DFT results

PET-MAD-S 1.6 (machine-learned potential) predicts that perovskite MgKF3 has a ΔHf of -3.60 eV/atom. Measurements on Sn (I41/amd) find a linear thermal expansion coefficient of 15.5 10⁻⁶/K (β, single crystal, in the basal plane, 293 K) and a linear thermal expansion coefficient of 30.5 10⁻⁶/K (β, single crystal, along c, 293 K). DFT-r2SCAN gives beta-Sn [I4_1/amd, #141] an a-axis CTE at 300 K of 11.5 ppm/°C, an αb (300 K) of 11.5 ppm/°C and a linear thermal expansion coefficient along the c axis at 300 K of 41.0 ppm/°C. DFT-PBEsol predicts that InCu2AgAu2 [P-6m2, #187] has a ΔHf of -0.02 eV/atom. DFT-r2SCAN predicts that RhV6Si [Pm-3, #200] has a shear modulus of 104 GPa, a Young's modulus E of 270 GPa, a negative ratio of transverse to axial strain of 0.29, a ρ_calc of 6.93 g/cm3, a bulk modulus −V(∂P/∂V) of 218 GPa and a universal anisotropy index (5G_V/GR + KV/KR − 6) of 0.09. r2SCAN+rVV10 gives Bi2PtCa6 [P-62m, #189] a nearest-neighbour bond length d(Ca–Pt) of 3.02 Å and a nearest-neighbour bond length d(Ca–Bi) of 3.23 Å. r2SCAN+rVV10 predicts that a Fe_Sn center in a sheet of SnSeTe (1 of 8 replaced) has a unit-cell parameter a of 3.938 Å, a vertical distance between the top and bottom atoms of 10.29 Å, a ⟨d⟩ from the doped site to its 6 NNs of 2.519 Å and a relative variation of the area per atom of -1.232 %. DFT-r2SCAN predicts that Si_Hf-N_O in o-HfO2 [Pca2_1, #29] (remark: some electrons of N_O–Si_Hf(-2) may be the host's own; some electrons of N_O–Si_Hf(-3) may be the host's own) has a (−2/−3) level relative to the valence band maximum of 4.67 eV. r2SCAN+rVV10 predicts that Gd2GeBr2 [P-3m1, #164] has an electron density-of-states effective mass of 1.0 m_0, an effective density of states in the conduction band at 300 K of 2.6e+19 cm⁻³, an energy separation to the next conduction band of the same spin of 0.00 eV, a hole effective mass mp* of 1.5 m_0, a density-of-states mass md* for holes of 2.5 m_0 and an effective density of states in the valence band at 300 K of 9.8e+19 cm⁻³. r2SCAN+rVV10, without spin-orbit coupling, over all directions gives Sn2Ba3O5S2 [I4/mmm, #139] an average electron effective mass of 0.25 m_0. DFT-r2SCAN predicts that BaAg2AlF8 [P-1] has a Pugh ratio (K/G) of 2.58, a longitudinal wave velocity of 3.70 km/s, a S-wave velocity VS of 1.87 km/s, an average sound velocity of 2.10 km/s, a Debye characteristic temperature of 263 K and an amorphous limit of the lattice thermal conductivity of 0.73 W/(m K). r2SCAN+rVV10 with HSE06 band edges gives a Te_i center in Cd3MgTe4 [P-43m, #215] a number of unpaired electrons in the +2 charge state of 0.00, a number of unpaired electrons in the +1 charge state of 1 and a number of unpaired electrons in the 0 charge state of 0.00. DFT-r2SCAN predicts that Ru2Sr2As2N [C2/m, #12] has a small-sphere absorption in water over the 400–700 nm range of 17 μm²/μm³ and a small-sphere absorption in water over the 700–1350 nm range of 6.3 μm²/μm³. r2SCAN+rVV10 shifted to the HSE06 gap gives Re2TlRbO8 [P-3m1, #164] an ordinary refractive index at 589 nm of 1.83 and a nc(589 nm) of 1.82. DFT-r2SCAN gives Zn12Pd3Ni [P4/mmm, #123] (remark: metallic, and in good metals electrons carry most of the heat) a Pugh ratio (K/G) of 3.29, a longitudinal wave velocity of 4.57 km/s, a S-wave velocity VS of 2.13 km/s, an average sound velocity of 2.39 km/s, a Debye characteristic temperature of 299 K and an amorphous limit of the lattice thermal conductivity of 0.86 W/(m K). N12 predicts that In3Al2P3As2 [R3m] (-3.6% biaxial strain in the (0001) plane) has an average electron effective mass of 0.09 m_0. DFT-r2SCAN gives Sc2CrAuC [P4/mmm] (at 4 GPa) (remark: doubtful: differences from other cells or methods may come from unequal k-meshes, smearings or other settings) a largest on-site spin moment of 2.302 Bohr magnetons. PET-OMat-S (machine-learned potential) predicts that Zn3CuAu2Sc3 [P-62m, #189] (remark: doubtful: it relaxed to a cell whose proportions differ from the given one's by over 8%) has a cell volume per atom of 17.8 Å³/atom. r2SCAN+rVV10 gives Sn2SeS3 [Cm] (remark: without LO-TO splitting) a highest phonon wavenumber at q = 0 (without LO–TO splitting) of 331 cm-1. DD-PBE0 gives NbSc2NaO6 [R3, #146] a calculated band gap of 5.94 eV. DFT-r2SCAN predicts that a neutral N vacancy (next to 1 In, 4 Sc and 1 Y) in Y2Sc5InN8 [P4/mmm] (32-atom cell) has an average outward breathing displacement of the defect's nearest neighbours of 0.050 Å and a maximum host-atom displacement Δr_max of 0.188 Å. DFT-r2SCAN predicts that the (001) surface of B19 TiPd [Pmma] (ending in Pd over Ti) has an outward displacement of the outermost Pd atoms relative to the slab centre of -0.10 Å. DFT-HSE06 gives LaCa4B3O10 [Cm, #8] (external pressure of 10 GPa) a calculated band gap of 6.47 eV. DFT-r2SCAN gives Sn6Ag4Ba [P-6m2, #187] an average Bader volume of Ba of 29.5 Å^3, an average Bader volume of Ag of 22.0 Å^3 and an average Bader volume of Sn of 26.6 Å^3. r2SCAN with HSE06 band edges gives the H-terminated diamond(111)–ErPt2 interface (remark: this method failed its lab check; 4f levels left out) a barrier height ΦBn of 4.13 eV and a barrier height ΦBp of 1.17 eV. Measurements on LiH (Fm-3m) find a static permittivity of 13.2 (298 K, lithium-6 isotope). DFT-r2SCAN predicts that LiH [P6_3/mmc, #194] has a total (electronic + ionic) dielectric constant of 10.0. HSEsol gives TiZr2Si2 [P4/mbm, #127] a D(E) averaged from about 0.4 eV below to about 0.4 eV above EF of 0.656 states/eV per atom. DFT-r2SCAN predicts that Y3Al4Sn2 [C2/m] has a Fermi-level density of states of 0.34 per eV per atom. r2SCAN+rVV10 predicts that Pd(111) on AlN(10−10) (wurtzite structure) has an interface spacing of 2.14 Å. r2SCAN with HSE06 band edges gives Al on Ge's site in SnGeO4 [Cmmm] (in the growth that favours it most) (remark: further charges may be stable) a charge-state +1 formation energy (EF at the VB maximum) of 2.32 eV, a charge-state 0 formation energy (EF at the VB maximum) of 1.51 eV and a charge-state -1 formation energy (EF at the VB maximum) of 2.42 eV. DFT-HSE06 predicts that Ga on Al's site next to interstitial N in wurtzite AlN [P63mc] (remark: shallow levels aren't counted) has a max. stable charge state of 3 e and a min. stable charge state of -3 e. PBEsol+DMFT gives W2Ti2C3 [C2/m, #12] a maximum long-time d-shell magnetic moment in the paramagnetic phase of 0.000 Bohr magnetons, a maximum instantaneous local moment of a d shell of 1.528 Bohr magnetons and a quasiparticle mass enhancement factor m*/mb of 1.028. r2SCAN+D4 predicts that ZrCl2 (0001) [P6_3/mmc, #194] has a surface formation energy of 0.09 J m⁻².